DFT results

Crystal & Space group & expt. & Theory & Result \\
\hline
NaV(HPO$_4$)$_2$ & C2/c, #15 & - & r2SCAN+U shifted to the HSE06 gap & refractive index (589 nm, 28° from c) 1.61; refractive index at 589 nm for light polarized at 46° to a 1.64; refractive index along the b axis at 589 nm 1.64 \\
Tl$_4$AtBr$_3$ & Cmmm, #65 & - & r2SCAN+rVV10 shifted to the HSE06 gap & n$_a$(589 nm) 2.50; refractive index along the b axis at 589 nm 2.49; refractive index along the c axis at 589 nm 2.50 \\
SbAsTeSe$_2$ & R3m, #160 & - & r2SCAN shifted to the HSE06 gap with spin–orbit coupling & real part of the refractive index at 589 nm with the electric field perpendicular to c 5.21; refractive index along the c axis at 589 nm 6.60 \\
RbLiPbO$_2$ & C2/m, #12 & - & r2SCAN+rVV10 shifted to the HSE06 gap & refractive index at 589 nm for light polarized at 39° to a 1.95; refractive index (589 nm, 44° from c) 2.06; refractive index along the b axis at 589 nm 2.09 \\
Eu4B4O11F2 & C2/c & - & r2SCAN shifted to the HSE06 gap & refractive index at 589 nm for light polarized at 21° to a 2.02; refractive index (589 nm, 20° from c) 2.16; refractive index along the b axis at 589 nm 2.16 \\
Ca$_2$SnSe$_4$ & Pbam, #55 & - & r2SCAN+rVV10 shifted to the HSE06 gap & n$_a$(589 nm) 3.10; refractive index along the b axis at 589 nm 3.27; refractive index along the c axis at 589 nm 3.08 \\
orthorhombic yttrium molybdate & Pbcn, #60 & Y2Mo3O12 (phase not stated): refractive index = 2.03 (at 589 nm, in the basal plane), refractive index = 2.031 (at 589 nm, along c) & r2SCAN shifted to the HSE06 gap & n$_a$(589 nm) 1.79; refractive index along the b axis at 589 nm 1.80; refractive index along the c axis at 589 nm 1.80 \\
In$_2$SnS$_5$ & P1, #1 & - & r2SCAN+rVV10 shifted to the HSE06 gap & index of refraction at 589 nm along a principal axis tilted 31° from b 2.34; refractive index (589 nm, 55° from c) 2.53; refractive index at 589 nm for light polarized at 24° to a 2.61 \\